First-principles data

We ran r²SCAN+SOC on the (11-20) surface of TaNb2VC2 (P3m1) (4.6 Å film) (remark: doubtful: it includes the strain energy of another functional's geometry) and found that its specific surface energy is 3.26 J m-2.
We ran r²SCAN on a (10-10)-oriented WC-type zirconium monotelluride surface and found that its specific surface energy is 1.29 J m-2.
We ran r²SCAN on the (10-1) surface of Ca2ScNbO6 (P21/c) and found that its specific surface energy is 1.29 J m-2.
When the (011) surface of Na2SbOF5 (Pmn21) is calculated with r²SCAN+rVV10, the specific surface energy is 0.38 J m-2.
Measurements on ZnTe (F-43m) find a surface energy of 0.56 J/m² ((110) face, fracture energy, fracture experiments). When a (100) slab of zinc telluride (ZnTe) (outermost layer half a plane of Zn, subsurface Te) is calculated with r²SCAN+rVV10, the specific surface energy is 0.57 J m-2.
We ran r²SCAN on a (010)-oriented MoNbBaKO6 surface (Fddd, no. 70) and found that its specific surface energy is 1.34 J m-2.
When a (11-26)-oriented Ni8Mg3U surface (R3m, no. 160) is calculated with r²SCAN, the specific surface energy is 1.83 J m-2.
We ran HSE06 on a (11-20)-oriented Ca2SrN2 surface (P-3m1, no. 164) (11.8 Å film) and found that its specific surface energy is 1.06 J m-2.